{"compound": "face-centered cubic elemental ruthenium", "method": "r²SCAN", "unit cell volume [Å³]": 54.21, "number of atoms in the cell": 4}
{"compound": "MgCo2AsP", "space_group": "Fmm2", "method": "DFT-LDA", "volume of the conventional unit cell (20 atoms) [Å³]": 265.4}